First-principles data

## tetragonal strontium cobalt nitride (Sr3Co2N4) [I4/mmm, No. 139]
r2SCAN results
net moment per formula unit: 0.00 μB

## LaRuIn2 [Cmcm]
r2SCAN results
net moment per formula unit: 0.00 μB

## orthorhombic calcium palladium germanide (Ca3Pd4Ge4) [Immm, No. 71]
r2SCAN results
net moment per formula unit: 0.00 μB

## cubic Ge3Sb4O12 [I-43d, No. 220]
r2SCAN results
net moment per formula unit: 0.00 μB

## orthorhombic Cd2Zn4(NH2)3F9 [Pmn2_1, No. 31]
HSEsol results
net moment per formula unit: 0.00 μB

## hexagonal titanium indium boride (Ti3InB4) [P-6m2, No. 187]
r2SCAN results
net moment per formula unit: 0.00 μB

## orthorhombic tantalum vanadium iridium oxide (TaVIr2O8) [Immm, No. 71]
PBEsol+U results
remark: another spin order may be lower
net moment per formula unit: 0.96 μB

## Ba2Sr2V3O10 [Fmm2]
r2SCAN results
remark: another spin order may be lower
net moment per formula unit: 3.01 μB

## In6ReO12 [R-3]
r2SCAN results
remark: the magnetic order is undecided
net moment per formula unit: 1.00 μB

## elpasolite Cs2NaTmCl6
r2SCAN results
remark: 4f moments left out
net moment per formula unit: 0.00 μB

## Pb3W2Te7 [P1]
r2SCAN+rVV10 results
net moment per formula unit: 0.00 μB

## trigonal In2SeS [P3m1, No. 156]
optB86b-vdW results
net moment per formula unit: 0.00 μB